Simulation summary

compound, theory, remark, result
Cu(111) on Nb2O5(110) (B-type pentoxide structure), r²SCAN+rVV10, this method failed a lab check: a work of adhesion's change between two substrates, work of separation 0.960 J m-2; adhesion energy Wad (capped at twice the metal's surface energy) 0.963 J m-2; equilibrium contact angle 119 °
CoGa(110) [Pm-3m]/CaS(100) [Fm-3m] junction, r²SCAN+rVV10, this method failed a lab check: work of separation, work of separation 0.747 J m-2
Sr4As2O(001) [I4/mmm]/Sc2O3(100) [Ia-3] junction, r²SCAN+rVV10, -, work of separation 1.55 J m-2; shortest nearest-neighbour distance across the interface 2.34 Å; interface dipole potential step ΔV 1.74 eV
W(110) on LaPO4(001), r²SCAN+rVV10, this method failed a lab check: a work of adhesion's change between two substrates, work of separation 1.12 J m-2; adhesion energy Wad (capped at twice the metal's surface energy) 1.12 J m-2; equilibrium contact angle 135 °
Pnma CaSnO3(010) on Fm-3m CaS(100), r²SCAN+rVV10, -, work of separation 2.06 J m-2; shortest nearest-neighbour distance across the interface 2.33 Å; interface dipole potential step ΔV 0.538 eV
Fm-3m ScSb(100) on Cmc21 BaMgF4(010), r²SCAN+rVV10, this method failed a lab check: work of separation, work of separation 0.42 J m-2
P3121 AlPO4(0001) on P4/mmm Ca3BN3(110), r²SCAN+rVV10, -, work of separation 2.38 J m-2; shortest nearest-neighbour distance across the interface 1.78 Å; interface dipole potential step ΔV 2.23 eV
P42/mnm RuO2(110) on C2/m AlNbO4(110), r²SCAN+rVV10, this method failed a lab check: work of separation, work of separation 1.22 J m-2
Fm-3m LaMg3(110) on Fd-3m YPt2(110), r²SCAN+rVV10, -, work of separation 3.00 J m-2; shortest nearest-neighbour distance across the interface 2.53 Å; V_CPD -0.854 eV
K(110) on Pt2Si(112), r²SCAN+rVV10, -, work of separation 1.60 J m-2; adhesion energy Wad (capped at twice the metal's surface energy) 0.26 J m-2; equilibrium contact angle 0 °; interlayer distance at the interface 2.25 Å
TiPtGe(110) [F-43m]/ZnTe(110) [F-43m] junction, r²SCAN+rVV10, -, work of separation 1.97 J m-2; shortest nearest-neighbour distance across the interface 2.43 Å; interface dipole potential step ΔV 0.201 eV
P-3m1 PdTe2(0001) on Pnma MoO3(100), r²SCAN+rVV10, this method failed a lab check: work of separation, work of separation 0.37 J m-2
CuAu(101) on SnO2(101), r²SCAN+rVV10, this method failed a lab check: a work of adhesion's change between two substrates, work of separation 1.38 J m-2; adhesion energy Wad (capped at twice the metal's surface energy) 1.38 J m-2; equilibrium contact angle 91 °
Ba3Nb2O8(0001) [R-3m]/Tl2O(0001) [R-3m] junction, r²SCAN+rVV10, -, work of separation 0.28 J m-2; shortest nearest-neighbour distance across the interface 3.75 Å; interface dipole potential step ΔV -0.65 eV
Ia-3 Gd2O3(110) on P31c Si3N4(10-10), r²SCAN+rVV10, -, work of separation 2.61 J m-2; shortest nearest-neighbour distance across the interface 1.61 Å; interface dipole potential step ΔV -2.59 eV
AgCuS(010) [Cmcm]/CaSnO3(010) [Pnma] junction, r²SCAN+rVV10, -, work of separation 0.929 J m-2; shortest nearest-neighbour distance across the interface 2.18 Å; interface dipole potential step ΔV 0.703 eV